Simulation summary

## ZnSi$_{2}$O$_{5}$ in Pnnm
r²SCAN results
high-frequency relative permittivity: 2.94
lowest optical phonon frequency at Γ: -146 cm-1
ω$_{max}$(Γ) with LO–TO splitting: 1229 cm-1

## diaboleite (Cl₂CuH₄O₄Pb₂)
r2SCAN+rVV10 and HSE06 results
high-frequency relative permittivity: 3.63
ionic dielectric constant: 9.67
index of refraction: 1.91
refractive index anisotropy (Δn): 0.116
R (below E$_{g}$): 0.097
electronic polarizability α$_{e}$: 20.7 Å³ per formula unit
experiment: refractive index = 1.98 (diaboleite, single crystal)